Computed values

We ran DFT (r2SCAN) on TlIrF6 (space group R-3m) and found that its mean electron mass is 11.00 electron masses.